Calculated properties

Q: What does r²SCAN give for K2ZrTeO6 (#225)?
A: The energy above hull (E_hull) is 0.0 meV/atom, the cohesive energy of the solid is 4.94 eV/atom, the ρ is 5.02 g/cm3 and the spin-orbit-corrected formation energy per atom is -2.263 eV/atom.

Q: What does r2SCAN+U give for Ba2PuO5 (barium plutonium oxide) (#15)?
A: The ⟨q_Bader⟩(Ba) is 1.59 e, the ⟨q_Bader⟩(Pu) is 2.66 e and the ⟨q_Bader⟩(O) is -1.17 e.

Q: What does r2SCAN+rVV10 give for Ca2AuSb (calcium gold antimonide) (#123)?
A: The interband imaginary permittivity ε″ at 3 eV is 6.4 and the interband imaginary permittivity ε″ at 5 eV is 6.6.

Q: What does r²SCAN give for Hf2TiMoSi2 (hafnium titanium molybdenum silicide) (#11)?
A: The volume per atom is 16.8 Å3/atom.

Task: estimate the r²SCAN result for Sr2MgGa3Ge4 (strontium magnesium gallium germanide) (#115).
Answer: interband imaginary permittivity ε″ at 0.5 eV 29, interband imaginary permittivity ε″ at 0.75 eV 20, interband imaginary permittivity ε″ at 1 eV 15, interband imaginary permittivity ε″ at 1.25 eV 12, interband imaginary permittivity ε″ at 1.5 eV 11 and interband imaginary permittivity ε″ at 2 eV 19

Task: estimate the r²SCAN result for ScZr4TiSi4 (scandium zirconium titanium silicide) (#83).
Answer: C16 -5.4 GPa

Q: What does r²SCAN give for La2Pd4In5 intermetallic (#69)?
A: The width of the hyperbolic frequency range is 0.00 eV and the mean imaginary dielectric constant ε₂ due to interband transitions at wavelengths of 800 to 2500 nm is 38.

Task: estimate the r2SCAN+rVV10 result for F-43m CuI(110) on P-4m2 InGaAs2(100) [zincblende (110)], fit 3.
Answer: ideal work of adhesion 0.41 J/m², shortest interfacial contact distance 2.28 angstrom and interface dipole Δ 0.50 eV

Q: What does r2SCAN+U+rVV10 give for TiCl3 (titanium chloride) (#12)?
A: The Pugh ratio (K/G) is 1.76, the longitudinal elastic wave velocity (v_l) is 3.38 km/s, the transverse sound velocity is 1.92 km/s, the average sound velocity is 2.13 km/s, the Debye temperature is 220 K and the glass limit of κ_lat is 0.48 W/m-K.

Task: estimate the r2SCAN+rVV10 result for TlCa3I8 (thallium calcium iodide) (#166).
Answer: wavelength of the reflectance dip 600 nm and reflectivity at the bottom of the spectral dip 9 %

Task: estimate the r2SCAN+rVV10 result for Ba2Cd2As3 (C2/m) (at 300 K).
Answer: a-axis lattice thermal conductivity of a single 100 nm grain 1.1 W/m-K, single-grain lattice thermal conductivity κ_l (b axis, 100 nm grain) 1.6 W/m-K and phonon thermal conductivity in the c direction inside one 100 nm grain 1.1 W/m-K

Q: What does PBEsol+DMFT at 600 K give for Cu3MgAl2O6 (copper magnesium aluminum oxide) (#12) (double counting: following, bands: pbesol, kelvin: 600)?
A: The share of the density of states projected onto magnetic ions at the poorer gap edge in dynamical mean-field theory (0 if there is no gap or a wide band sets it) is 0.00 %.

Q: What does r2SCAN+U give for Na2MgMnO4 (sodium magnesium manganese oxide) (#10)?
A: The heat of formation is -2.21 eV/atom.

Task: estimate the r²SCAN result for Pa2NiSi3 (Pmm2).
Answer: calculated energy band gap 0.00 eV

Task: estimate the r²SCAN result for CuAu2Zn3 intermetallic (#65).
Answer: C_abs/V of a small sphere in water (400–700 nm) 20 μm²/μm³ and C_abs/V of a small sphere in water (700–1350 nm) 1.7 μm²/μm³

Task: estimate the r2SCAN+rVV10 with HSE06 band edges result for an orthorhombic SrRuO3(010) contact to orthorhombic Sr3P4(110) (remark: this method failed a lab check: a barrier's change between two metals on one substrate).
Answer: n-type Schottky barrier 0.96 eV and p-type Schottky barrier 0.54 eV